Calculations on orthorhombic sodium hydroxide (NaOH) (Pbcm) with r2SCAN+D4 yield a unit cell volume (12 atoms) of 111.5 Å³.
With DFT-r2SCAN, we obtain for monoclinic C3H9Br2IS (C2/c) a unit cell volume of 2019 Å³ and a number of atoms in the cell of 128.
With DFT-r2SCAN, we obtain for monoclinic ScRhZn11 (C2/m) a conventional cell volume (Z = 2) of 383.8 Å³ and a volume per atom of 14.76 Å³.
Calculations on cubic NaWO3 (Pm-3m) with DFT-PBE yield a unit cell volume of 60.06 Å³, a number of formula units Z of 1 and a volume per atom of 12.01 Å³.
Calculations on orthorhombic MoRuCoAl (Pmmm) with DFT-HSE06 yield a volume of the unit cell of 54.18 Å³ and a number of atoms in the cell of 4.
Calculations on orthorhombic RbHClF (Ima2) with DFT-r2SCAN yield a unit cell volume (Z = 4) of 349.8 Å³.
With DFT-PBEsol, we obtain for orthorhombic Co4Mn3NiB4 (Amm2) a unit-cell volume of 205.7 Å³ and a number of formula units Z of 2.
With DFT-r2SCAN, we obtain for rhombohedral Ca4NiSn8P8 (R-3m) a volume of the conventional unit cell (hexagonal axes) of 1486 Å³ and a number of atoms in the cell of 63.
With DFT-r2SCAN, we obtain for V6IrAs (Pm-3) a cell volume of 106.7 Å³, a number of formula units Z of 1 and a volume per atom of 13.34 Å³.
Calculations on orthorhombic PtNi3 (Pmmm) with DFT-PBE yield a conventional cell volume of 48.92 Å³, a number of formula units Z of 1 and a volume per atom of 12.23 Å³.
Calculations on tetragonal Hf2TaC3 (I4/mmm) with DFT-PBE yield a unit cell volume (12 atoms) of 144.7 Å³ and a volume per atom of 12.06 Å³.
With DFT-PBEsol, we obtain for trigonal ordered Hg0.25Zn0.75S0.5Se0.5 (P3m1) a volume of the conventional unit cell of 178.5 Å³, a number of atoms in the cell of 8 and a volume per atom of 22.31 Å³.
With r2SCAN-L, we obtain for delta-AuSn (P63/mmc) a unit-cell volume of 94.76 Å³ and a number of formula units Z of 2.
With DFT-PBEsol, we obtain for Na3ClI2 (Imm2) a volume of the unit cell of 459.7 Å³ and a number of atoms in the cell of 12.
With DFT (LDA), we obtain for Pt6Cu2Zn (Fmmm) a unit cell volume (Z = 4) of 492.3 Å³.
Calculations on Sn2Ge3Si7 (Cm) with GFN1-xTB (tight binding) yield a unit cell volume (24 atoms) of 577.0 Å³ and a volume per atom of 24.04 Å³.
With r2SCAN+rVV10, we obtain for orthorhombic Pb(N3)Br (Pnma) a unit-cell volume of 368.4 Å³ and a number of formula units Z of 4.
Calculations on orthorhombic Sn2GePb5 (Cmm2) with DFT (LDA) yield a unit cell volume (16 atoms) of 544.8 Å³.
Calculations on cubic NaBaSnBiO6 (F-43m) with MACE-MPA-0 (machine-learned potential) yield a volume of the conventional unit cell of 592.3 Å³ and a number of atoms in the cell of 40.
With HSEsol, we obtain for hexagonal IrGe (P63/mmc) a volume of the unit cell (Z = 2) of 62.77 Å³ and a volume per atom of 15.69 Å³.
With DFT-PBEsol, we obtain for β-tin-type indium antimonide (I-4m2) a conventional cell volume of 106.9 Å³ and a number of formula units Z of 2.
Calculations on rhombohedral Cd6S3Se2Te (R3m) with MACE-MPA-0 (machine-learned potential) yield a conventional cell volume (hexagonal axes) of 1053 Å³ and a number of atoms in the cell of 36.
With r2SCAN+U+rVV10, we obtain for monoclinic Bi3CuO5 (P21/m) a unit cell volume (Z = 2) of 304.9 Å³.
With DFT-r2SCAN, we obtain for cubic Na2Pb2O3 (I213) a conventional cell volume of 484.4 Å³ and a number of atoms in the cell of 28.